* Ta5Mo in Cmmm, (010) surface, 6.9 Å film: N12 average DOS within approximately ±0.2 eV of the Fermi level 1.261 states/eV per atom
* NiTe in No. 166: r2SCAN+rVV10 phonon free energy at 50 K 28 meV atom⁻¹, phonon free energy at 100 K 23 meV atom⁻¹, phonon free energy at 200 K 1 meV atom⁻¹, phonon free energy at 298 K -32 meV atom⁻¹, phonon free energy at 600 K -175 meV atom⁻¹, phonon free energy at 1000 K -425 meV atom⁻¹
* Pb2O3 in No. 63, n-type conduction: r2SCAN + spin-orbit coupling peak τ-scaled power factor σS²/τ at 900 K under the constraint abs(S) ≥ 100 μV K⁻¹ 14 ×10¹⁰ W/(m K² s)
* Sn5SeS4 in No. 36, temperature: 300: Boltzmann equation in PET-MAD, on a structure that the potential relaxed and DFT didn't ratio of coherences' conductivity κ_C to total lattice thermal conductivity at room temperature (Boltzmann equation, machine-learned force field) 12.41 %, τ_4ph⁻¹/τ_tot⁻¹ for heat-carrying phonons at room temperature (machine-learned potential, Boltzmann equation) 9.2 %, phonon mean-free-path at a normalised accumulated thermal conductivity of 0.5 at room temperature (Peierls–Boltzmann equation, ML interatomic potential) 22.4 nm, 300 K lattice thermal conductivity (LTC) along a from the Peierls–Boltzmann equation using a machine-learned potential 3.03 W/m·K, phononic thermal conductivity κ_ph parallel to the crystallographic b axis at room temperature from the BTE with a machine learning potential (MLP) 0.79 W/m·K, lattice thermal conductivity along [001] at room temperature obtained by solving the BTE with MLIP force constants 1.84 W/m·K
* Ba2CuO2Cl in R-3m, holes: r2SCAN + spin-orbit coupling (remark: The holes are so heavy that they may hop rather than move in bands, which the calculation assumes) S at carrier concentration 1e+18 cm⁻³ and T = 900 K 877 μV/K, S at carrier concentration 1e+19 cm⁻³ and T = 900 K 679 μV/K, S at carrier concentration 1e+20 cm⁻³ and T = 900 K 480 μV/K, S at carrier concentration 1e+21 cm⁻³ and T = 900 K 280 μV/K
* Ir2MoAl in No. 123: r²SCAN ħω_p (intraband, unscreened) 5.81 eV, minimum unscreened ħω_p over polarizations 5.68 eV, solar absorptance of an opaque sample 41 %, VLT (10 nm film) 11 %, spectral width of the indefinite-permittivity range 0.00 eV, interband ε_2 averaged over 800–2500 nm 21
* Ca2YNbO6 in P21/c: r²SCAN Ca a-axis RMS displacement at 298 K 0.088 Å, rms displacement of Ca along the b axis at 298 K 0.082 Å, Ca c-axis RMS displacement at 298 K 0.094 Å, Y a-axis RMS displacement at 298 K 0.068 Å, rms displacement of Y along the b axis at 298 K 0.064 Å, Y c-axis RMS displacement at 298 K 0.070 Å
* Hf3ZrRu2 in No. 123: r²SCAN Hf 5d electron count per atom (filled states) 2.9, Hf 5d-band center vs. E_F (occupied states) -2.38 eV, Zr 4d electron count per atom (filled states) 3.2, Zr 4d-band center vs. E_F (occupied states) -1.21 eV, Ru 4d electron count per atom (filled states) 7.4, Ru 4d-band center vs. E_F (occupied states) -2.76 eV
* SnSSe in F-43m, Br substituting for S, 1 in 16: DFT-LDA (remark: doubtful) energy of substitution -0.9 eV
* K2CuSbCl6 in No. 1: r2SCAN+rVV10 volume 28 Å³ per atom
* PbIn2I8 in No. 12: r²SCAN band gap E_g neglecting spin-orbit coupling (r2SCAN) 2.11 eV
* HgReF6 in No. 2: r2SCAN+rVV10 volume 15 Å³ per atom
* CsCuThTe3 in No. 63, elements: metals: r2SCAN+rVV10 lowest energy change on exchanging the positions of two dissimilar atoms 2.27 eV
* Sr2PdAg3Sb4 in P-4m2: r2SCAN+rVV10 theoretical band-gap energy (incl. SOC) 0.00 eV
* V5Fe in No. 65: GGA-PBEsol B_0 219 GPa
* MgZnS2 in No. 122: mBEEF theoretical bandgap energy 3.7 eV
* tetragonal ZrO2(100)/cubic YNiSb(110) interface: r2SCAN+rVV10 ideal work of separation 1.89 J/m2, smallest cross-interface atomic separation 2.06 Å, interface dipole -1.40 eV
* LaMn4Al8 in No. 12, substitutional Ge impurity at the Al site (10-fold site), 1 in 16: r²SCAN (remark: not the ground state) average DOS within approximately ±0.4 eV of the Fermi level 0.494 states/eV per atom, spin polarization near the Fermi level -37.95 %, total magnetic moment per cell 21.7 μ_B, max. atomic spin moment m_s 3.017 μ_B
* FeBi2F8 in No. 12, +1% biaxial strain in the (001) plane: PBEsol+DMFT long-time d-shell moment in the paramagnet (maximum over sites) 3.920 μ_B, highest instantaneous on-site magnetic moment of the d electrons 3.931 μ_B
* BeHg3S4 in No. 121: DFT-LDA hole effective mass m_h* harmonically averaged over directions 0.138 m₀
* AgIn(SO4)2 in No. 12, Ag-on-In antisite defect: r2SCAN with HSE06 band edges (remark: further charges may be stable) zero-phonon transition energy for electron capture by the q = -1 defect 1.50 eV, Franck–Condon relaxation energy on electron trapping by the -1 charge state 1.17 eV, ⟨ħω⟩ (e⁻ capture, initial q = -1) 74 meV, lower limit of the Huang-Rhys parameter for electron capture at q = -1 15.9, configuration-coordinate crossing-point barrier for electron capture by the -1 charge state 0.02 eV
* Fe8Al3 in R-3m: r²SCAN (remark: elastically unstable) C11 246 GPa, C12 136 GPa, C13 61.7 GPa, C33 319 GPa, C44 35.1 GPa, C14 -67.6 GPa
* Mg2OSe in No. 59, Se vacancy: r2SCAN with HSE06 band edges luminescence band width at room temperature for capture of an electron by the defect with charge +2 0.48 eV
* TlVO3 in No. 57: HSE ion-clamped dielectric constant 4.07, refr. index 2.02, birefringence 0.059, R (below E_g) 0.114, high-frequency polarizability α_∞ 10.1 Å³ per formula unit